Simulation summary

1. RbC4O3SF9 (space group P21/c, No. 14): r2SCAN+rVV10 electron mass (along a) 3.3 m_e, electron mass (along b) 4.6 m_e, electron mass (normal to the ab plane) 18 m_e